According to HSE, CsMnTiOF5 (space group Imma) has a theoretical electronic band gap of 3.4 eV.